Formula	Symmetry	Theory	Remark	Result
amorphous S-Ga-As (30 at.% Ga and 5 at.% As, balance S)	-	r2SCAN+rVV10	a learned potential made the glass	density 3.186 g/cm³; Young's modulus 31.692 GPa; mean coordination 2.923; mean bond length 2.286 Å; formation energy -0.477 eV/atom
monoclinic Na₃RhO₄	P2/c, no. 13	r²SCAN	-	energy of formation -1.4 eV/atom
monoclinic CuGeS₃	P2₁/m, no. 11	r2SCAN+rVV10	-	volume 21 Å³/atom
Zn₂SnO₄(001) [spinel (100)] covered by RbSmS₂(101̄4)	-	r2SCAN+rVV10	-	work of separation 1.24 J/m²; shortest distance across 2.21 Å; interface dipole -0.39 eV